Simulation summary

We ran r²SCAN on a (113)-oriented surface of GeSiTi (Fdd2, no. 43) (remark: on the second side of (113), next to Si and Ti) and found that its energy of H2's fragments side by side in r2SCAN is -0.31 eV.